Simulation summary

When Rb2Sn2O3 (R-3m) is calculated with HSE06+SOC, the undoped carriers of each sign (900 K) is 7.4e+14 per cm³.
When Ba3Sr2CaTe6 (C2/m) is calculated with r2SCAN+SOC, the undoped carriers of each sign (900 K) is 2.3e+15 per cm³.
When half-Heusler HfRhBi is calculated with HSE06+SOC, the undoped carriers of each sign (600 K) is 2e+16 per cm³ and the undoped carriers of each sign (900 K) is 5e+17 per cm³.
We ran r2SCAN+SOC on AgCuIn2Sn2S8 (Imm2) (remark: The undoped crystal's own electrons and holes change the coefficient by 10 μV/K or more up to 10¹⁸ per cm³ at 600 K and up to 10¹⁹ at 900 K, and the second set's often at heavier doping and lower temperature too. Those values, of which some even have their sign reversed, hang on the gap, and on giving electrons and holes the same relaxation time. r2SCAN usually makes a gap too narrow. HSE06 gives these bands a gap of 1.38 eV) and found that its undoped carriers of each sign (600 K) is 7.7e+16 per cm³ and its undoped carriers of each sign (900 K) is 1.9e+18 per cm³.